{"compound": "SrThF6", "space_group": "Fm-3m, No. 225", "method": "DFT (r2SCAN)", "unit cell volume (Z = 4) [Å³]": 807.4}
{"compound": "Sn2HgSeTe2", "space_group": "I4/mmm, No. 139", "method": "hybrid DFT (HSE06)", "unit cell volume [Å³]": 356.9, "number of formula units Z": 2}
{"compound": "GaB3P2Sb2", "space_group": "R3m, No. 160", "method": "DFT (PBE)", "unit cell volume (hexagonal axes, 24 atoms) [Å³]": 415.7}
{"compound": "KLaTi2O6", "space_group": "Pmm2", "method": "DFT (r2SCAN)", "unit cell volume (10 atoms) [Å³]": 119.4, "volume per atom [Å³]": 11.94}